Calculated properties

According to DFT-r2SCAN, Zn2BeWN4 (space group Pc) has a volume of the unit cell of 175.8 Å³, a number of atoms in the cell of 16 and a volume per atom of 10.99 Å³. At the r2SCANh level, LiCoMnO4 (space group P4122) shows a unit cell volume (28 atoms) of 255.4 Å³. According to r2SCAN+rVV10, Cs3MnBr5 (space group I4/mcm) has a conventional cell volume of 1381 Å³ and a number of atoms in the cell of 36. At the DFT (LDA) level, Cs2PdPt2Se4 (space group Fmmm) shows a unit cell volume (36 atoms) of 976.3 Å³ and a volume per atom of 27.12 Å³. At the SevenNet-0 (machine-learned potential) level, Al4ZrGeS10 (space group Amm2) shows a volume of the unit cell of 680.9 Å³ and a number of formula units Z of 2. According to PET-MAD-S 1.6 (machine-learned potential), ordered HgS0.5Se0.5 (space group R-3m) has a conventional cell volume (hexagonal axes, 12 atoms) of 270.4 Å³ and a volume per atom of 22.53 Å³. According to r2SCAN+rVV10, GdLuI6 (space group R3) has a volume of the unit cell (hexagonal axes) of 1001 Å³ and a number of formula units Z of 3. According to DFT-PBEsol, Mg2WO5 (space group Cmcm) has a volume of the conventional unit cell of 385.0 Å³ and a number of atoms in the cell of 32. At the rVV10 level, SrAl2O4 (space group P2_1) shows a volume of the unit cell of 393.4 Å³ and a number of formula units Z of 4. At the r2SCAN+SOC level, Ge3Sn6C (space group R3m) shows a unit cell volume (hexagonal axes) of 824.1 Å³ and a number of formula units Z of 3. At the DFT-PBEsol level, CuAl5 (space group C2/m) shows a unit-cell volume of 183.1 Å³ and a number of formula units Z of 2. According to SCAN, Cu3Sb (space group Fm-3m) has a volume of the unit cell (Z = 4) of 232.1 Å³ and a volume per atom of 14.51 Å³.